Calculated properties

rev-vdW-DF2 gives InSc2AlO5 [No. 156] a unit cell volume of 118.9 Å³ and a number of formula units Z of 1.
r2SCAN+rVV10 predicts that Y2ScNi2Bi5 [Pm] has a volume of the conventional unit cell (80 atoms) of 2043 Å³.